Calculated properties

- B-Ta2O5, interstitial Cu (Cu_{i}), in the growth that favours it most: r2SCAN with HSE06 band edges (remark: further charges may be stable) defect formation energy at mid-gap 0.36 eV
- Sr2P6O17 in P21, Sr vacancy, site 2a at 0.19 0 0.38, in the growth that favours it most: r2SCAN with HSE06 band edges defect formation energy at mid-gap 0.15 eV